formula & symmetry & method & bulk modulus [GPa] \\
\hline
DyWB4 & Pbam & r2SCAN & 232 \\